Simulation summary

CaSrSb (I4/mmm)
functional: r²SCAN+rVV10
rms displacement along one axis at 0 K (Sr): 0.047 Å
rms displacement along one axis at 0 K (Ca): 0.055 Å
rms displacement along one axis at 0 K (Sb): 0.041 Å

VSnSrO5 (C2/c)
functional: r²SCAN+U
mean Bader basin volume (Sr): 16.7 Å³
mean Bader basin volume (Sn): 10.0 Å³
mean Bader basin volume (V): 8.5 Å³
mean Bader basin volume (O): 15.0 Å³

Bi4PbSnCd2 (I-4)
functional: PBEsol
calculated band gap: 0.00 eV

PdGeSbO6 (C2/c)
functional: r²SCAN shifted to the HSE06 gap
calculated onset above band gap: 0.10 eV
onset of direct absorption at 10 per μm: 2.20 eV
direct absorption at 589 nm: 4.9 per μm
efficiency of an ideal solar cell 0.5 μm thick by direct absorption: 26.3 %

La3Zn2Hg4 (C2/m), on the lattice of La3Zn2In4
functional: PBEsol
mean distance to the nearest neighbour: 2.885 Å
mean distance from the Hg site to its first shell of neighbours: 3.132 Å

largely disordered Mg3Mo on amorphous Al2O3
functional: r²SCAN with HSE06 band edges
remark: a learned potential made the glass; doubtful
hole barrier: 5.036 eV

MgSc2C (R-3m)
functional: r2SCAN
electrons per atom (filled shells, Sc 3d): 1.8
band centre from the Fermi level (filled shells, Sc 3d): -1.88 eV
electrons per atom (filled shells, C 2p): 3.5
band centre from the Fermi level (filled shells, C 2p): -2.26 eV

m-ZrO2, F at the O position adjacent to La at the Zr position
functional: PBE0
remark: the host may rearrange around F_O–La_Zr(+2)
transition level above valence band (+2/+1): 0.68 eV